First-principles data

formula  symmetry  functional  result
SrAu2ZnSi  I-4m2  r²SCAN  mean Bader charge on strontium atoms 1.46 e; mean Bader charge on gold atoms -1.12 e; mean Bader charge on zinc atoms 0.40 e; mean Bader charge on silicon atoms 0.38 e
CeNaP2Se6  P21/c  RPBE  spin moment at the Ce site 1.00 μB
AgPt3Pd2  P-3m1  r²SCAN  modulus of hydrostatic compression 206 GPa
Zn2Ir3Sr  P6/mmm  r²SCAN  Fermi-level DOS projected onto Sr 4d orbitals (per eV per Sr atom) 0.13; Fermi-level DOS projected onto Ir 5d orbitals (per eV per Ir atom) 1.53; Fermi-level DOS projected onto Zn 3d orbitals (per eV per Zn atom) 0.036